* Na3Ag2Br5 in I4/mmm: r2SCAN+rVV10 volume 24.6 Å³/atom
* CuRhTeO6 in P-31c: DFT-r2SCAN volume 10.9 Å³/atom